DFT results

## hexagonal BaP2N4 (P-62m)
DFT (r2SCAN) results
bulk modulus: 121 GPa

## tetragonal Na2MnCoP2 (P4/nmm)
DFT (r2SCAN) results
net magnetization: 0.00 Bohr magnetons per atom